Calculated properties

| compound | symmetry | functional | result |
|---|---|---|---|
| tetragonal V7Si | I4/mmm, no. 139 | r2SCAN | cell volume (16 atoms) 209.8 Å³ |
| Mg3Pd3Zn2 | R3m | r2SCAN | unit-cell volume (hexagonal axes) 371.3 Å³; number of formula units Z 3 |
| monoclinic KFeTe2 | C2/c, no. 15 | PBE | cell volume 540.9 Å³; number of formula units Z 4; volume per atom 33.81 Å³ |
| orthorhombic Cd2InO2(BO3) | Pbam, no. 55 | r2SCAN | cell volume (Z = 4) 441.4 Å³ |
| triclinic In8CAs7HS31 | P1, no. 1 | r2SCAN+rVV10 | unit cell volume (48 atoms) 1202 Å³ |
| orthorhombic Be3PON3 | Cmc21, no. 36 | r2SCAN+rVV10 | cell volume V (Z = 4) 241.9 Å³ |
| monoclinic Na2PbPuI8 | P2/m, no. 10 | r2SCAN+U | volume of the conventional unit cell 515.2 Å³; number of atoms in the cell 12 |
| trigonal Cs3CaZn2F9 | P-3m1, no. 164 | r2SCAN | cell volume 240.0 Å³; number of formula units Z 1; volume per atom 16.00 Å³ |
| LiNbNCl | P-6m2 | PET-MAD-S 1.6 (machine-learned potential) | cell volume (8 atoms) 106.5 Å³; volume per atom 13.31 Å³ |
| orthorhombic Ba3Er2P4S16 | Pbcn, no. 60 | r2SCAN+D4 | cell volume (Z = 4) 2464 Å³ |
| orthorhombic La4Au2O | Cmce, no. 64 | r2SCAN | unit cell volume (28 atoms) 762.7 Å³; volume per atom 27.24 Å³ |
| tetragonal V2CuPd5 | I4/mmm, no. 139 | r2SCAN | conventional cell volume 224.7 Å³; number of formula units Z 2 |
| H4NCl | P-43m | rVV10 | volume of the unit cell 55.75 Å³; number of atoms in the cell 6 |
| NaCl-type scandium monocarbide | - | PET-MAD-S 1.6 (machine-learned potential) | unit cell volume (8 atoms) 102.7 Å³; volume per atom 12.84 Å³ |
| rock salt cesium fluoride | - | LDA | unit cell volume 197.8 Å³; number of formula units Z 4 |
| rhombohedral TiPt2S3Se3 | R3, no. 146 | r2SCAN+rVV10 | unit cell volume (hexagonal axes) 565.7 Å³; number of formula units Z 3 |